Calculated properties

| Crystal | Symmetry | Method | Remark | Total spin moment [μB per formula unit] |
|---|---|---|---|---|
| Ba3In2Sn2Br2 | P63/mmc | r2SCAN+rVV10 | - | 0.00 |
| lacunar spinel AlV4S8 | F-43m | r2SCANh | - | 7.00 |
| Hf-Mn-Rh-Zn compound HfMnRh4Zn2 | P4/mmm | r²SCAN | - | 0.00 |
| Rb3Lu3Te2S4 | P-3m1 | r2SCAN+rVV10 | - | 0.00 |
| Ba4In5 | P63/mmc | r²SCAN | - | 0.84 |
| Pt-Co-Ag-Cu compound PtCo3Ag3Cu | P-4m2 | DFT-LDA | another spin order may be lower | 5.24 |
| Na19Sm13Bi8O40 | P1 | r2SCAN+rVV10 | 4f moments left out | 0.00 |
| half-Heusler TiPdSn | F-43m | HSE | - | 0.00 |